Computed values

tetragonal LaWN₂ (P4/mmm) by GGA-PBEsol → wavenumber of the lowest-lying optical phonon at the Brillouin zone centre (negative if imaginary) 142.5 1/cm